DFT results

α-Rh$_2$O$_3$ was studied in PBE0, where its volume of the unit cell (hexagonal axes, 30 atoms) equals 312.3 Å³. GeSi$_2$N$_4$ (space group Pm, #6) was studied in MACE-MPA-0 (machine-learned potential), where its volume of the unit cell equals 157.4 Å³ and its number of atoms in the cell equals 14. Within SevenNet-0+D3(BJ) (machine-learned potential), Ga$_5$AlP$_6$ (space group P3m1, #156) is found to have a volume of the unit cell (Z = 1) of 241.9 Å³. Within r2SCAN+rVV10, Rb$_3$LaPu$_2$Te$_6$ (space group C2/m, #12) is found to have a volume of the unit cell (Z = 2) of 940.8 Å³ and a volume per atom of 39.20 Å³.